First-principles data

[DFT (r2SCAN)] B3P2As [I-4m2]: unit cell volume (12 atoms) = 147.6 Å³
[DFT-LDA] laurionite (HPbOCl): unit cell volume = 256.9 Å³, number of formula units Z = 4
[DFT (PBEsol)] RbCdBr3 [P6_3mc, No. 186]: unit cell volume = 326.9 Å³, number of formula units Z = 2
[DFT (r2SCAN)] HfZrMoN3 [P-6m2, No. 187]: unit cell volume = 134.2 Å³, number of atoms in the cell = 12, volume per atom = 11.18 Å³
[PET-OMAD-S (machine-learned potential)] Hg2AgAlTe4 [I-42m, No. 121]: unit cell volume (16 atoms) = 516.4 Å³
[HSE06+D3(BJ)] TiSn3SSe7 [P3m1, No. 156]: unit cell volume (12 atoms) = 279.6 Å³
[r2SCAN+rVV10] C13H16N2O4 [P2_1, No. 4]: unit cell volume = 576.8 Å³, number of atoms in the cell = 70
[DFT (r2SCAN)] Sc5ZrZn4 [P4/mmm, No. 123]: unit cell volume = 196.0 Å³, number of atoms in the cell = 10, volume per atom = 19.60 Å³
[MS2] orthorhombic FeTe2: unit cell volume (6 atoms) = 124.0 Å³
[PET-OMat-S (machine-learned potential)] TiCrP [P-62m, No. 189]: unit cell volume (Z = 3) = 114.8 Å³
[PET-MAD-S 1.6 (machine-learned potential)] Mg2Cd2ZnTe5 [R3m, No. 160]: unit cell volume (hexagonal axes) = 799.9 Å³, number of formula units Z = 3
[DFT (r2SCAN)] IrGe2 [Fm-3m, No. 225]: unit cell volume (12 atoms) = 207.4 Å³, volume per atom = 17.28 Å³
[hybrid DFT (HSE06)] MoGe [Pm-3m]: unit cell volume = 29.61 Å³, number of atoms in the cell = 2, volume per atom = 14.81 Å³
[LAK] TaTcIrAl [F-43m]: unit cell volume (Z = 4) = 244.4 Å³
[DFT (r2SCAN)] W6Fe7 [R-3m, No. 166]: unit cell volume (hexagonal axes, Z = 3) = 516.4 Å³, volume per atom = 13.24 Å³
[HSE12] kesterite AgCuZnSnSe4: unit cell volume (Z = 2) = 398.9 Å³, volume per atom = 24.93 Å³
[hybrid DFT (HSE06)] In2S2Se [Cc, No. 9]: unit cell volume (Z = 4) = 572.6 Å³
[DFT (r2SCAN)] Ni4IrPd3 [P4/mmm, No. 123]: unit cell volume = 102.9 Å³, number of formula units Z = 1
[DFT (r2SCAN)] Pb3TiO5 [Pmmn, No. 59]: unit cell volume = 301.5 Å³, number of formula units Z = 2
[PBE+D3(BJ)] HfPtS4 [P2/m]: unit cell volume = 118.5 Å³, number of atoms in the cell = 6
[DFT (PBE)] WTa3Si4 [Pmm2]: unit cell volume = 126.5 Å³, number of atoms in the cell = 8
[r2SCAN+rVV10] Ca3Al3N5 [P-1, No. 2]: unit cell volume = 288.2 Å³, number of atoms in the cell = 22, volume per atom = 13.10 Å³
[PET-OMat-S (machine-learned potential)] MnOsPtGa [F-43m, No. 216] (remark: not the ground state): unit cell volume (16 atoms) = 229.7 Å³, volume per atom = 14.36 Å³
[DFT (PBEsol)] MnCo3Al2 [P4/mmm, No. 123]: unit cell volume = 67.28 Å³, number of formula units Z = 1